Calculated properties

With r²SCAN, we obtain for Y2Pt2Al3 (C2/m) a closest Pt–Al contact distance of 2.53 Å and a closest Y–Pt contact distance of 2.98 Å.

With r²SCAN+rVV10, we obtain for orthorhombic IrNbS$_4$ (Pmn2$_1$, No. 31) a closest Nb–S contact distance of 2.34 Å and a closest Ir–S contact distance of 2.38 Å.

Calculations on tetragonal Ge$_3$MoTi$_4$ (I4/mcm, No. 140) with r²SCAN yield a nearest-neighbour Ge–Ge distance of 2.54 Å, a nearest-neighbour Mo–Mo distance of 2.54 Å, a closest Mo–Ge contact distance of 2.62 Å and a closest Ti–Ge contact distance of 2.64 Å.

With r²SCAN+U+rVV10, we obtain for monoclinic Br$_6$TlV$_2$ (C2/m, No. 12) a closest V–Br contact distance of 2.58 Å and a closest Tl–Br contact distance of 3.21 Å.

Calculations on triclinic Co$_2$Fe$_3$O$_{24}$P$_6$Sb (P1, No. 1) with r²SCAN+U yield a closest P–O contact distance of 1.50 Å, a closest Fe–O contact distance of 1.92 Å, a closest Sb–O contact distance of 1.93 Å and a closest Co–O contact distance of 2.09 Å.

With r²SCAN+rVV10, we obtain for OsOF5 (Pna21) a closest Os–O contact distance of 1.66 Å and a closest Os–F contact distance of 1.85 Å.

With r²SCAN, we obtain for NaBa2LaF8 (I-4m2) a closest La–F contact distance of 2.44 Å, a closest Na–F contact distance of 2.59 Å and a closest Ba–F contact distance of 2.65 Å.

With r²SCAN+U, we obtain for tetragonal FeOF (iron oxyfluoride) (I4$_1$/a, No. 88) a closest Fe–O contact distance of 1.86 Å and a closest Fe–F contact distance of 2.07 Å.

Calculations on BaPt2Sn2 (P4/nmm) with r²SCAN yield a closest Pt–Sn contact distance of 2.71 Å and a closest Ba–Pt contact distance of 3.55 Å.

With r²SCAN, we obtain for cubic Fe$_3$NTi$_3$ (Fd-3m, No. 227) a closest Ti–N contact distance of 2.10 Å and a nearest-neighbour Fe–Fe distance of 2.40 Å.

With r²SCAN, we obtain for Ba2Ta6O15(SeO3)2 (C2/m) a closest Se–O contact distance of 1.71 Å, a closest Ta–O contact distance of 1.85 Å and a closest Ba–O contact distance of 2.74 Å.

With r²SCAN, we obtain for Nb3VMn2 (P4/mmm) a closest Nb–Mn contact distance of 2.65 Å and a closest Nb–V contact distance of 2.71 Å.